Calculated properties

According to HSE06, orthorhombic AlPd6Hf in Cmmm, orthorhombic (Cmmm order) (remark: doubtful: it includes the strain energy of another functional's geometry) has a configurational energy (P4/mmm ordering taken as zero) of 15.46 meV atom⁻¹.